Calculated properties

amorphous Hf₂₂.₉Zr₈.₆Zn₂.₇O₆₅.₈; r²SCAN+rVV10 (remark: a learned potential made the glass; this method failed its lab check; its conductivities tend to be low); Allen-Feldman thermal conductivity at 300 K 0.865 W/(m K); thermal diffusivity at 300 K 0.341 mm²/s
(100)-oriented Nb₆NiCu surface (space group Pm-3); DFT (r2SCAN); surface energy 2.46 J/m2
Mo₂(PO₄)₃ (space group P-1); r²SCAN+U; bulk over shear modulus 1.52; longitudinal sound speed 5.67 km/s; transverse sound speed 3.36 km/s; mean sound speed 3.72 km/s; Debye temperature 461 K; minimum lattice thermal conductivity 1.2 W/(m K)
BiInSn2Br8 (space group P-1); r²SCAN+rVV10; mean Bader charge (Bi) 1.53 e; mean Bader charge (In) 0.76 e; mean Bader charge (Sn) 1.21 e; mean Bader charge (Br) -0.59 e